When InGaSb2(100) [P-4m2] [zincblende (110)] covered by SrBiO3(10-1) [P21/c] is calculated with r2SCAN+rVV10 with HSE06 band edges, the valence offset (film less substrate) is 0.15 eV and the conduction offset (film less substrate) is 1.13 eV.
When BaSnO3(110) [Pm-3m] covered by CaZrO3(001) [Pnma], coincidence cell 2 is calculated with r2SCAN+rVV10 with HSE06 band edges, the valence offset (film less substrate) is 0.150 eV and the conduction offset (film less substrate) is 3.20 eV.
When GeO2(110) [P42/mnm] covered by TiS3(001) [P21/m] is calculated with r2SCAN+rVV10 with HSE06 band edges, the valence offset (film less substrate) is 3.20 eV and the conduction offset (film less substrate) is 0.536 eV.
When Ba2OTe(001) [P4/nmm] covered by BN(0001) [P63/mmc] is calculated with r2SCAN+rVV10 with HSE06 band edges, the valence offset (film less substrate) is -2.61 eV and the conduction offset (film less substrate) is 0.49 eV.
We ran r2SCAN+rVV10 with HSE06 band edges on Na4OI2(001) [I4/mmm] covered by Ba2HfS4(001) [I4/mmm] and found that its valence offset (film less substrate) is 0.20 eV and its conduction offset (film less substrate) is -1.90 eV.
When Ca2Ge(001) [Pnma] covered by CoF2(100) [P42/mnm] is calculated with r2SCAN+rVV10 with HSE06 band edges, the valence offset (film less substrate) is -2.94 eV and the conduction offset (film less substrate) is 1.33 eV.
We ran r2SCAN+rVV10 with HSE06 band edges on Pbcn AlTaO4(010) on Pmc21 ScAlN2(110) [wurtzite (10-10)] and found that its valence offset (film less substrate) is -2.21 eV and its conduction offset (film less substrate) is -1.44 eV.
We ran r2SCAN+rVV10 with HSE06 band edges on MgWO4(010) [P2/c] covered by BP(110) [F-43m] and found that its valence offset (film less substrate) is 2.97 eV and its conduction offset (film less substrate) is 0.11 eV.